Formula & Space group & Method & Result \\
\hline
LaP7 & P21/c & r2SCAN & m$_{e}$* at 12° from the (100) plane normal 0.38 m_e; electron effective mass at 12° from the c axis 2.8 m_e; conduction-band effective mass along b 3.0 m_e \\
tetragonal Ca$_{2}$SiB$_{2}$O$_{7}$ & #113 & r2SCAN & electron effective mass in the ab plane 0.54 m_e; m$_{e}$*[001] 0.84 m_e \\
trigonal K$_{3}$SmNb$_{2}$O$_{8}$ & #164 & r2SCAN & electron effective mass in the ab plane 0.92 m_e; m$_{e}$*[001] 2.0 m_e \\
monoclinic Na$_{2}$Cd$_{2}$O$_{3}$ & #14 & r2SCAN & conduction-band effective mass along b 0.21 m_e; electron effective mass at 5° from the a axis 0.26 m_e; electron mass 5° off the ab-plane normal 0.29 m_e \\
orthorhombic KAgPaTe$_{3}$ & #63 & r2SCAN+rVV10 & electron effective mass along a 2.5 m_e; conduction-band effective mass along b 12 m_e; m$_{e}$*[001] 24 m_e \\
rhombohedral Cu$_{3}$NbTeSe$_{3}$ & #160 & r2SCAN & electron effective mass in the ab plane 1.1 m_e; m$_{e}$*[001] 1.0 m_e \\
monoclinic C7H3AgN2O6 & P21/c, monoclinic & r2SCAN+rVV10 & electron effective mass along a 1.5 m_e; conduction-band effective mass along b 4.8 m_e; effective mass of electrons along the ab-plane normal 5.5 m_e \\
orthorhombic NpLiCsTe3 & Cmcm, #63 & r2SCAN+rVV10 & electron effective mass along a 1.9 m_e; conduction-band effective mass along b 39 m_e \\